First-principles data

Crystal; Space group; System; Theory; Result
interface of InGaP (In content 93.75%) with Cd0.9375Mg0.0625S0.9375Te0.0625 on a (110) InP substrate; -; -; HSE06 with spin–orbit coupling; "hole barrier from In0.9375Ga0.0625P into Cd0.9375Mg0.0625S0.9375Te0.0625 0.649 eV; calculated band gap E_g of In0.9375Ga0.0625P 1.351 eV; calculated band gap E_g of Cd0.9375Mg0.0625S0.9375Te0.0625 1.884 eV"
(NH4)2Mn(H2P2O7)2·2H2O; P-1; -; r2SCAN with spin–orbit coupling; net spin magnetization 0.16 T
INTh; P4/nmm, no. 129; 2D form, 1 layer; SevenNet-0+D3(BJ) (machine-learned potential); cleaving energy 0.3 J m⁻²
Ag2Au4Sr3; C2/m, no. 12; -; r2SCAN; "avg. Bader vol. (Sr) 19.3 Å3; avg. Bader vol. (Ag) 24.9 Å3; avg. Bader vol. (Au) 30.3 Å3"